Task: estimate the EAM (force field) result for Al1 Mg4 (space group Immm, #71) (remark: without LO-TO splitting).
Answer: highest-frequency Γ mode without LO–TO splitting 268 cm⁻¹

Task: estimate the DFT (r2SCAN) result for Ba3 Nb2 O9 Sr1 (space group P6_3/m, #176) (remark: without LO-TO splitting).
Answer: highest-frequency Γ mode without LO–TO splitting 807 cm⁻¹

Task: estimate the DFT-PBEsol result for Al2 As1 Ga1 N2 (space group P3m1, #156) (remark: without LO-TO splitting).
Answer: highest-frequency Γ mode without LO–TO splitting 728 cm⁻¹

Task: estimate the DFT (r2SCAN) result for Os2 Si2 U1 (space group I4/mmm, #139) (remark: without LO-TO splitting).
Answer: highest-frequency Γ mode without LO–TO splitting 442 cm⁻¹

Q: What does PET-OMat-S (machine-learned potential) give for Ru7Pd (space group Im-3m) (on the lattice of Fe7Pd) (remark: without LO-TO splitting)?
A: The highest-frequency Γ mode without LO–TO splitting is 331 cm⁻¹.

Task: estimate the MACE-MPA-0+D3(BJ) (machine-learned potential) result for Hf2 S1 Se5 Zr1 (space group Cm, #8) (under biaxial strain of +1% in the (001) plane) (remark: without LO-TO splitting).
Answer: highest-frequency Γ mode without LO–TO splitting 282 cm⁻¹

Q: What does r²SCANh give for Ho1 O9 Ta3 (space group P2_1/m, #11) (remark: without LO-TO splitting)?
A: The highest-frequency Γ mode without LO–TO splitting is 976 cm⁻¹.

Q: What does r²SCANh give for monoclinic HfMo2O8 (space group C2/c, #15) (remark: without LO-TO splitting)?
A: The highest-frequency Γ mode without LO–TO splitting is 1052 cm⁻¹.